Compound & Symmetry & System & Method & Remark & Formation energy [eV atom⁻¹] & measured \\
\hline
NaCaMoF$_{6}$ & P$\bar{3}$1c & - & r2SCAN+U & - & -3.3 & - \\
Cs7TaP4 & Pmn21 & - & r2SCAN+rVV10 & - & -0.6 & - \\
MgNi2O3 & C2/c & - & PBEsol & not the ground state & -1.3 & - \\
wurtzite FeN & - & - & PBEsol & - & -0.2 & - \\
CsRbGeSe$_{2}$S & C2/m & - & r2SCAN+rVV10 & - & -1.1 & - \\
BiV$_{3}$O$_{6}$ & P2$_{1}$/c & - & r2SCAN+U+rVV10 & - & -2.2 & - \\
anglesite (PbSO$_{4}$) & Pnma & - & r2SCAN+D3 & - & -1.6 & formation enthalpy -219.9 kcal/mol, or -1.589 eV/atom (BaSO4 type, 298 K) \\
delta-AuSn & - & - & PBEsol & - & -0.2 & formation enthalpy -30.1 kJ/mol, or -0.156 eV/atom (NiAs type, 298 K) \\
Ba$_{2}$SrSn$_{2}$O$_{7}$ & I4/mmm & - & MS-PBEl & doubtful: it includes the strain energy of another functional's geometry & -2.3 & - \\
RbLiBe$_{2}$Cl$_{6}$ & R$\bar{3}$ & - & r2SCAN+rVV10 & - & -1.9 & - \\
Rb$_{4}$CuAgP$_{2}$ & C2/m & (1+1) SL & PET-OMAD-S (machine-learned potential) & - & -0.3 & - \\
Cu$_{2}$ZnSiSe$_{2}$S$_{2}$ & C2 & - & HSE06 & - & -0.6 & - \\
YCoAl$_{11}$ & C2/m & - & r²SCAN & - & -0.2 & - \\
La$_{2}$Ga$_{2}$AlAs$_{5}$ & I$\bar{4}$m2 & - & HSE06 & - & -0.6 & - \\
Cu2FeGa & P4/mmm & - & r²SCAN & - & 0.0 & - \\
Ba$_{2}$Cu & I4/mmm & - & PBEsol & - & 0.0 & - \\
Y$_{4}$AgAuMg$_{2}$ & P4/nmm & (2+2) SL & PET-OMat-S (machine-learned potential) & - & -0.3 & - \\
C$_{14}$H$_{6}$Cl$_{2}$F$_{4}$N$_{6}$ & P2$_{1}$/c & - & r2SCAN+rVV10 & - & -0.2 & - \\
PtRhCu$_{10}$ & C2/m & - & HSE06 & - & -0.1 & - \\
Ni$_{7}$GeSi$_{2}$ & I4/mmm & - & r²SCAN & - & -0.3 & - \\
LiUI$_{6}$ & P$\bar{3}$1m & - & r2SCAN+rVV10 & - & -1.0 & - \\
K$_{2}$Mg$_{3}$Te$_{4}$ & Cm & - & r2SCAN+rVV10 & - & -1.1 & - \\
LuAuGe & P63mc & - & r²SCAN & - & -0.8 & - \\
Pb$_{4}$CaTe$_{5}$ & I4/mmm & - & r2SCAN+SOC & - & -0.7 & - \\
Mg$_{3}$TaS$_{4}$ & Cmmm & - & PBEsol & - & -1.1 & - \\
KGdTe$_{2}$ & R$\bar{3}$m & - & r²SCAN & - & -1.6 & - \\
YLuZnIn & I4/mmm & - & SevenNet-l3i5 (machine-learned potential) & doubtful: it relaxed to a cell whose proportions differ from the given one's by over 8% & -0.4 & - \\
Cu2O(SO4) & C2/m & - & r²SCAN & - & -1.1 & formation enthalpy -223.8 kcal/mol (single crystal, 298 K) \\
SrNi6As2 & P4/mmm & - & r²SCAN & - & -0.3 & - \\
Pd$_{12}$AgBi$_{3}$ & P4/mmm & - & r²SCAN & - & -0.2 & - \\
Dy$_{4}$Mg$_{7}$Ge$_{6}$ & C2/m & - & r²SCAN & - & -0.6 & - \\
SrPt$_{3}$Ge$_{2}$ & P6/mmm & - & r²SCAN & - & -0.7 & - \\